Computed values

r2SCAN run on ZnNi4La2Sb3 [P-4m2, No. 115] finished: ρ_calc = 8.10 g/cm^3, E_compound − E_competing phases = 19 meV/atom, cohesive energy = 4.25 eV atom⁻¹, DOS(E_F) = 0.51 per eV per atom
HSE06 run on AgAlSiSe4 [I-4] finished: calculated minimum direct band gap = 3.28 eV, calculated SOC-corrected band gap = 2.93 eV
r2SCAN+rVV10 run on trigonal Pr2O2Se(0001)/trigonal Te(10-10) interface finished: interface separation energy = 0.41 J/m2, shortest nearest-neighbor distance across the interface = 2.59 Å, interfacial dipole = -0.45 eV
r2SCAN + SOC run on Bi(SeO3)Cl [P212121], holes (remark: The holes are so heavy that they may hop rather than move in bands, which the calculation assumes) finished: peak thermoelectric power factor per relaxation time at 300 K = 7.4 ×10¹⁰ W/(m K² s), peak thermoelectric power factor per relaxation time at 600 K = 8.6 ×10¹⁰ W/(m K² s), peak thermoelectric power factor per relaxation time at 900 K = 8.9 ×10¹⁰ W/(m K² s)
PET-OMAD-S (machine-learned potential) run on BiCuOTe [P4/nmm] finished: average volume per atom = 19.1 Å^3/atom
r2SCAN with HSE06 band edges run on ZrSi2 on Si(110), with segregated Pd (remark: this method failed its lab check) finished: electron barrier height = 0.49 eV, hole barrier height = 0.63 eV
r2SCAN run on AlCu2Zr3 [P4/mmm, No. 123] finished: log-log slope of magnetic moment versus volume = 1.05
r2SCAN run on GaCu2Sc3 [P-3m1, No. 164] finished: mean atoms-in-molecules (AIM) charge on Sc = 1.48 e, mean atoms-in-molecules (AIM) charge on Cu = -1.41 e, mean atoms-in-molecules (AIM) charge on Ga = -1.62 e